Zr3Zn3N [No. 227] / r2SCAN / quadrupole coupling size (N) 0.276 MHz / highest NQR line (N) 0.207 MHz
Y3Si5/GaP (001) / r²SCAN with HSE06 band edges (remark: this method failed a lab check: a barrier's change between two contacts on one III–V crystal; this method failed a lab check: a barrier's change between two nitrides or other such compounds on Si or Ge) / electron barrier 1.05 eV / hole barrier 1.19 eV